RuCo6Ni [P4/mmm, #123]
functional: SOGGA
unit cell volume (Z = 1): 84.33 Å³